Cu5Ag4 (I4/mmm) | r²SCAN | unit cell volume 253.1 Å³ | number of formula units Z 2 | volume per atom 14.06 Å³
Ni7PtAs2 (I4/mmm) | r²SCAN | cell volume (20 atoms) 252.4 Å³
Na2AlBC2 (P-6m2, no. 187) | GGA-PBEsol | volume of the unit cell 74.83 Å³ | number of formula units Z 1
LiBeP (P4/nmm, no. 129) | WC | cell volume V 77.58 Å³ | number of formula units Z 2
hafnium orthosilicate (R-3m, no. 166) | PET-MAD-S 1.6 (machine-learned potential) | conventional cell volume (hexagonal axes) 823.9 Å³ | number of formula units Z 6 | volume per atom 22.89 Å³
Na4O(O2) (Pmna) | GGA-PBE | cell volume 205.1 Å³ | number of formula units Z 2
Sc3As2S (C2/m, no. 12) | LDA | unit cell volume (Z = 2) 220.2 Å³ | volume per atom 18.35 Å³
Ca2Ni3O8 (P4_332, no. 212) | r2SCAN+U+rVV10 | cell volume V (52 atoms) 574.6 Å³
BaAsO3 (R3m, no. 160) | r²SCAN | unit cell volume (hexagonal axes, 30 atoms) 534.6 Å³
KLu2FeSe6 (R-3, no. 148) | GGA-PBEsol | cell volume (hexagonal axes) 780.5 Å³ | number of atoms in the cell 30
ZrCuSn (P6_3mc, no. 186) | r²SCAN | cell volume V (Z = 2) 112.6 Å³
Sm3MnAlS7 (P6_3, no. 173) | GGA-PBE | conventional cell volume (24 atoms) 519.1 Å³